Crystal, Symmetry, Theory, Lattice vibrational entropy at 50 K [J/(mol K)], Lattice vibrational entropy at 100 K [J/(mol K)], Lattice vibrational entropy at 200 K [J/(mol K)], Lattice vibrational entropy at 298 K [J/(mol K)], Lattice vibrational entropy at 600 K [J/(mol K)], Lattice vibrational entropy at 1000 K [J/(mol K)]
orthorhombic TiO(IO3)2, Cmc2_1, r2SCAN+rVV10, 19, 60, 142, 211, 359, 480
trigonal Mg2MnF6, P-31m, r2SCAN+U, 8.1, 38.7, 117.9, 185.4, 326.7, 438.3
cubic Ag3NbSe4, P-43m, r2SCAN+rVV10, 65.6, 143.2, 256.0, 329.6, 465.6, 567.2
monoclinic Ba2MgGa2As4, C2/m, r2SCAN+rVV10, 52.2, 141.3, 270.9, 354.6, 508.5, 621.9